Calculated properties

Ag2ZnSnS4 [I-42m], Sn on Zn's site by hybrid DFT (HSE06) (remark: further charges may be stable) => (2+/+) charge transition level above the VBM 0.75 eV, (2+/+) charge transition level below the CBM 0.59 eV, (+/0) charge transition level above the VBM 0.82 eV, (+/0) charge transition level below the CBM 0.52 eV
Y₃Cu₃Sb₄ [#220], Cu on the Y site by DD-RSH-CAM (remark: further charges may be stable) => (0/-) charge transition level above the VBM 0.01 eV, (0/-) charge transition level below the CBM 0.41 eV, (-/2-) charge transition level above the VBM 0.05 eV, (-/2-) charge transition level below the CBM 0.37 eV
La₂SiO₅ (lanthanum monosilicate) [#15], Si-site Al by hybrid DFT (HSE06) (remark: further charges may be stable) => (+/-) charge transition level above the VBM 0.71 eV, (+/-) charge transition level below the CBM 5.57 eV
Pb₃ZrTi₂O₉ [#8], vacancy on the Ti sublattice, Wyckoff position 2a (0.65, 0, 0.17) by r²SCAN with HSE06 band edges (remark: further charges may be stable) => (+/0) charge transition level above the VBM 0.29 eV, (+/0) charge transition level below the CBM 3.09 eV, (0/4-) charge transition level above the VBM 0.55 eV, (0/4-) charge transition level below the CBM 2.84 eV
rhombohedral perovskite lanthanum gallium oxide, La-site Mg by hybrid DFT (HSE06) => (+/-) charge transition level above the VBM 0.96 eV, (+/-) charge transition level below the CBM 4.52 eV
olivine-type dicalcium germanate, O-site Cl, 8d site (0.16, 0.54, 0.28) by r²SCAN with HSE06 band edges => (+/-) charge transition level above the VBM 3.97 eV, (+/-) charge transition level below the CBM 1.49 eV
K₆Si₂O₇ [#14], Si-site As by r²SCAN with HSE06 band edges => (+/-) charge transition level above the VBM 3.32 eV, (+/-) charge transition level below the CBM 1.93 eV
BaSr4Au2O8 [I4/mmm], interstitial O by hybrid DFT (HSE06) (remark: further charges may be stable) => (0/-) charge transition level above the VBM 0.73 eV, (0/-) charge transition level below the CBM 2.29 eV, (-/2-) charge transition level above the VBM 1.72 eV, (-/2-) charge transition level below the CBM 1.30 eV
chalcopyrite Ga₀.₅Al₀.₅As, Ga-site vanadium by r²SCAN with HSE06 band edges => (0/-) charge transition level above the VBM 1.67 eV, (0/-) charge transition level below the CBM 0.41 eV
HgZn₂Te₃ [#9], Te on the Zn site, Wyckoff position 4a (0.0, 0.42, 0.0) by r²SCAN+rVV10 with HSE06 band edges => (2+/+) charge transition level above the VBM 0.14 eV, (2+/+) charge transition level below the CBM 1.30 eV, (+/0) charge transition level above the VBM 0.48 eV, (+/0) charge transition level below the CBM 0.95 eV, (0/2-) charge transition level above the VBM 1.07 eV, (0/2-) charge transition level below the CBM 0.37 eV
ordered CdTe₀.₅Se₀.₅ [#115], Te on the Cd site by hybrid DFT (HSE06) (remark: further charges may be stable) => (2+/+) charge transition level above the VBM 0.23 eV, (2+/+) charge transition level below the CBM 1.13 eV, (+/0) charge transition level above the VBM 0.49 eV, (+/0) charge transition level below the CBM 0.86 eV
AgBi₄F₁₃ [#82], Ag-site Sr by hybrid DFT (HSE06) (remark: further charges may be stable) => (+/0) charge transition level above the VBM 4.82 eV, (+/0) charge transition level below the CBM 0.84 eV
CuInSiS4 [I-4], Al on Si's site by r²SCAN with HSE06 band edges => (0/-) charge transition level above the VBM 0.85 eV, (0/-) charge transition level below the CBM 1.87 eV
Ba₂MgBiSb [#36], Ba-site La, Wyckoff position 4a (0, 0.03, 0) by hybrid DFT (HSE06) (remark: further charges may be stable) => (+/0) charge transition level above the VBM 1.18 eV, (+/0) charge transition level below the CBM 0.02 eV
tetragonal barium dioxide, O-site F by r²SCAN with HSE06 band edges (remark: further charges may be stable) => (0/-) charge transition level above the VBM 1.43 eV, (0/-) charge transition level below the CBM 2.39 eV
baddeleyite-type hafnium dioxide, Si–Sr complex (Si_Hf–Sr_Hf) by hybrid DFT (HSE06) (remark: the host may rearrange around Si_Hf–Sr_Hf(+1); a lower state of Si_Hf–Sr_Hf(+1) may be missing; the host may rearrange around Si_Hf–Sr_Hf(0)) => (+/0) charge transition level above the VBM 0.51 eV, (+/0) charge transition level below the CBM 5.18 eV
YSc₃Se₆ [#11], native Sc interstitial by r²SCAN with HSE06 band edges (remark: further charges may be stable) => (3+/2+) charge transition level above the VBM 0.85 eV, (3+/2+) charge transition level below the CBM 0.32 eV
LiCa₇Ge₃H₃ [#62], Ca-site Na, 8d site (0.09, 0.11, 0.94) by r²SCAN with HSE06 band edges => (0/-) charge transition level above the VBM 0.15 eV, (0/-) charge transition level below the CBM 1.09 eV
Na₄Pt₃TiO₈ [#12], vacancy on the Ti sublattice by r²SCAN with HSE06 band edges => (3-/4-) charge transition level above the VBM 1.84 eV, (3-/4-) charge transition level below the CBM 0.32 eV
Cu₂HgSnSeS₃ [#8], H interstitial by r²SCAN with HSE06 band edges => (+/0) charge transition level above the VBM 0.61 eV, (+/0) charge transition level below the CBM 0.01 eV
BaLaAuTeSe2 [Cmcm], F on Te's site by r²SCAN+rVV10 with HSE06 band edges => (+/-) charge transition level above the VBM 0.77 eV, (+/-) charge transition level below the CBM 0.99 eV
Li₂GeO₃ (lithium metagermanate) [#36], O-site N, Wyckoff position 4a (0, 0.37, 0.86) by r²SCAN with HSE06 band edges (remark: further charges may be stable) => (0/-) charge transition level above the VBM 2.44 eV, (0/-) charge transition level below the CBM 3.23 eV
BaHgSe2 [Pmc21], Ba vacancy, site 2a at 0 0.39 0.32 by hybrid DFT (HSE06) (remark: further charges may be stable) => (2+/2-) charge transition level above the VBM 0.55 eV, (2+/2-) charge transition level below the CBM 1.02 eV
wurtzite aluminium nitride [#186], Zn–Zr complex (Zn_Al–Zr_Al) by DFT (r2SCAN) => (+/0) charge transition level above the VBM 0.08 eV, (0/-) charge transition level above the VBM 4.51 eV
15R-zinc(II) sulfide, Zn on the S site, Wyckoff position 3a (0, 0, 0.32) by r²SCAN with HSE06 band edges (remark: further charges may be stable) => (2+/+) charge transition level above the VBM 1.68 eV, (2+/+) charge transition level below the CBM 1.74 eV, (+/0) charge transition level above the VBM 1.92 eV, (+/0) charge transition level below the CBM 1.50 eV, (0/-) charge transition level above the VBM 2.77 eV, (0/-) charge transition level below the CBM 0.66 eV
BeTe (beryllium telluride) [#216], Te-site N by hybrid DFT (HSE06) => (0/-) charge transition level above the VBM 0.13 eV, (0/-) charge transition level below the CBM 2.57 eV
c-indium sesquioxide, C–H complex (C_O–Hᵢ) by hybrid DFT (HSE06) => (+/-) charge transition level above the VBM 2.46 eV, (+/-) charge transition level below the CBM 0.14 eV
Sc6MoO12 [R-3], Mo on Sc's site by r²SCAN with HSE06 band edges (remark: further charges may be stable) => (3+/2+) charge transition level above the VBM 2.87 eV, (3+/2+) charge transition level below the CBM 0.93 eV, (2+/+) charge transition level above the VBM 3.02 eV, (2+/+) charge transition level below the CBM 0.78 eV
monoclinic zirconium oxide, Ca–F complex (Ca_Zr–F_O) by hybrid DFT (HSE06) (remark: the host may rearrange around Ca_Zr–F_O(+1)) => (+/-) charge transition level above the VBM 1.12 eV, (+/-) charge transition level below the CBM 4.09 eV
Cu₆TaNbSe₈ [#216], Nb-site Ni by r²SCAN with HSE06 band edges => (+/0) charge transition level above the VBM 0.56 eV, (+/0) charge transition level below the CBM 1.74 eV, (0/-) charge transition level above the VBM 1.31 eV, (0/-) charge transition level below the CBM 0.99 eV, (-/2-) charge transition level above the VBM 1.98 eV, (-/2-) charge transition level below the CBM 0.32 eV
Ruddlesden–Popper Ba₃Zr₂O₇, O-site F, at (0, 0, 0.31) on a 4e lattice site by hybrid DFT (HSE06) => (+/0) charge transition level above the VBM 4.68 eV, (+/0) charge transition level below the CBM 0.00 eV
K2AgAs3Se6 [P21/c], Ho on Ag's site by DD-RSH-CAM (remark: further charges may be stable; 4f levels left out) => (2+/0) charge transition level above the VBM 1.00 eV, (2+/0) charge transition level below the CBM 1.57 eV